{"formula": "Nb3Zr2N5", "sg": "R-3m", "xc": "PBE", "cell volume (hexagonal axes, 30 atoms) [Å³]": 338.8}
{"formula": "Sc8AsP3Sb4", "sg": "I4/mmm", "xc": "r2SCAN", "cell volume [Å³]": 717.8, "number of formula units Z": 2}
{"formula": "PdAu2Po3Te3", "sg": "P31m", "xc": "r2SCAN", "cell volume (Z = 1) [Å³]": 245.0}
{"formula": "Al3Cu5", "sg": "P3m1", "xc": "PBEsol", "cell volume [Å³]": 103.1, "number of atoms in the cell": 8}
{"formula": "Bi2AgHf6", "sg": "P-62m", "xc": "PBE", "cell volume [Å³]": 202.8, "number of atoms in the cell": 9}
{"formula": "GeSeSO8", "sg": "Cm", "xc": "HSE06+D3", "remark": "doubtful: it relaxed to a cell whose proportions differ from the given one's by over 8%", "cell volume (22 atoms) [Å³]": 304.8}
{"formula": "HgNa2SiS4", "sg": "I-42m", "xc": "HSE06", "cell volume [Å³]": 390.5, "number of formula units Z": 2}
{"formula": "HfZn3PN5", "sg": "Cc", "xc": "r2SCAN+rVV10", "cell volume [Å³]": 457.6, "number of atoms in the cell": 40, "volume per atom [Å³]": 11.44}
{"formula": "La6LuYO2", "sg": "Pmma", "xc": "PBEsol", "cell volume (Z = 2) [Å³]": 524.5}
{"formula": "HgMgSe2", "sg": "C2/m", "xc": "PBEsol", "cell volume [Å³]": 193.1, "number of formula units Z": 2}
{"formula": "PdLaSi", "sg": "P6_3/mmc", "xc": "PET-MAD-S 1.6 (machine-learned potential)", "cell volume (Z = 2) [Å³]": 134.1}
{"formula": "Co11Sr3B4", "sg": "P6/mmm", "xc": "PBE", "cell volume (Z = 1) [Å³]": 227.3}
{"formula": "TbTaC2", "sg": "R-3m", "xc": "r2SCAN", "cell volume (hexagonal axes) [Å³]": 159.1, "number of formula units Z": 3, "volume per atom [Å³]": 13.26}
{"formula": "Au8Cu4Sr", "sg": "I4/mmm", "xc": "r2SCAN", "cell volume (26 atoms) [Å³]": 442.3}
{"formula": "Sn2PdAg", "sg": "P-3m1", "xc": "r2SCAN", "cell volume (4 atoms) [Å³]": 86.09, "volume per atom [Å³]": 21.52}
{"formula": "K2O (dipotassium oxide)", "sg": "P4_2/mnm", "xc": "N12", "cell volume [Å³]": 153.5, "number of formula units Z": 2, "volume per atom [Å³]": 25.58}